First-principles data

r2SCAN+rVV10 with dielectric-dependent hybrid r2SCAN band edges predicts that the tetragonal ZnSnAs2(110)/tetragonal AlInP2(100) [zincblende (110)] interface (remark: not checked against measurements) has a valence band offset E_v(ZnSnAs2) − E_v(AlInP2) of 0.83 eV and a conduction band offset E_c(ZnSnAs2) − E_c(AlInP2) of -0.91 eV.
DFT (r2SCAN) predicts that monoclinic Ba2TiSiP4 [C2] has a formation energy per atom of -1.0 eV/atom.
DFT (r2SCAN) predicts that orthorhombic Nb6WMo [Amm2] has an unscreened Drude plasma frequency ħω_p of 7.38 eV, a smallest principal Drude plasma energy ħω_p of 6.92 eV, a lowest plasmon energy of 11.32 eV, a LSPR quality factor −ε′/ε″ (λ = 633 nm) of 0.14, a solar absorptance α_s (opaque) of 31 % and a daylight transmission at 10 nm thickness of 19 %.
DFT (r2SCAN) gives orthorhombic TaRhSi [Pnma] a density of states at the Fermi level of 0.17 per eV per atom.